Task: estimate the r²SCAN+rVV10 result for BaCuCrTe3 in P2_1/m.
Answer: single-axis rms displacement u_rms (Ba, 0 K) 0.041 Å, single-axis rms displacement u_rms (Cu, 0 K) 0.053 Å, single-axis rms displacement u_rms (Cr, 0 K) 0.045 Å and single-axis rms displacement u_rms (Te, 0 K) 0.039 Å

Task: estimate the r²SCAN+U result for manganese tantalate in Pbcn.
Answer: single-axis rms displacement u_rms (Mn, 0 K) 0.043 Å, single-axis rms displacement u_rms (Ta, 0 K) 0.027 Å and single-axis rms displacement u_rms (O, 0 K) 0.054 Å

Q: What does r²SCAN+U+rVV10 give for VBr2 in P-3m1?
A: The single-axis rms displacement u_rms (V, 0 K) is 0.047 Å and the single-axis rms displacement u_rms (Br, 0 K) is 0.046 Å.

Q: What does r2SCAN give for Gd3CuSiS7 in P6_3?
A: The single-axis rms displacement u_rms (Gd, 0 K) is 0.035 Å, the single-axis rms displacement u_rms (Cu, 0 K) is 0.048 Å, the single-axis rms displacement u_rms (Si, 0 K) is 0.047 Å and the single-axis rms displacement u_rms (S, 0 K) is 0.050 Å.

Q: What does r2SCAN give for strontium copper titanate in Im-3?
A: The single-axis rms displacement u_rms (Sr, 0 K) is 0.035 Å, the single-axis rms displacement u_rms (Cu, 0 K) is 0.040 Å, the single-axis rms displacement u_rms (Ti, 0 K) is 0.043 Å and the single-axis rms displacement u_rms (O, 0 K) is 0.053 Å.

Q: What does r2SCAN give for ZrNb2C2 in Immm?
A: The single-axis rms displacement u_rms (Zr, 0 K) is 0.034 Å, the single-axis rms displacement u_rms (Nb, 0 K) is 0.030 Å and the single-axis rms displacement u_rms (C, 0 K) is 0.051 Å.

Q: What does r2SCAN give for LiCu2SbS4 in I-42m?
A: The single-axis rms displacement u_rms (Li, 0 K) is 0.093 Å, the single-axis rms displacement u_rms (Cu, 0 K) is 0.055 Å, the single-axis rms displacement u_rms (Sb, 0 K) is 0.038 Å and the single-axis rms displacement u_rms (S, 0 K) is 0.054 Å.

Q: What does r2SCAN give for LiInRh4O8 in F-43m?
A: The single-axis rms displacement u_rms (Li, 0 K) is 0.088 Å, the single-axis rms displacement u_rms (In, 0 K) is 0.033 Å, the single-axis rms displacement u_rms (Rh, 0 K) is 0.029 Å and the single-axis rms displacement u_rms (O, 0 K) is 0.050 Å.

Q: What does r²SCAN+rVV10 give for Ba2Mn2Sb2O in P6_3/mmc?
A: The single-axis rms displacement u_rms (Ba, 0 K) is 0.039 Å, the single-axis rms displacement u_rms (Mn, 0 K) is 0.046 Å, the single-axis rms displacement u_rms (Sb, 0 K) is 0.039 Å and the single-axis rms displacement u_rms (O, 0 K) is 0.061 Å.

Task: estimate the r²SCAN+rVV10 result for Fe2SeS in P4mm.
Answer: single-axis rms displacement u_rms (Fe, 0 K) 0.047 Å, single-axis rms displacement u_rms (Se, 0 K) 0.044 Å and single-axis rms displacement u_rms (S, 0 K) 0.052 Å

Task: estimate the r2SCAN result for SrBi6O4(PO4)4 in P-1.
Answer: single-axis rms displacement u_rms (Sr, 0 K) 0.042 Å, single-axis rms displacement u_rms (Bi, 0 K) 0.033 Å, single-axis rms displacement u_rms (P, 0 K) 0.041 Å and single-axis rms displacement u_rms (O, 0 K) 0.061 Å

Task: estimate the r²SCAN+rVV10 result for Sr6SeS5 in C2/m.
Answer: single-axis rms displacement u_rms (Sr, 0 K) 0.042 Å, single-axis rms displacement u_rms (Se, 0 K) 0.043 Å and single-axis rms displacement u_rms (S, 0 K) 0.054 Å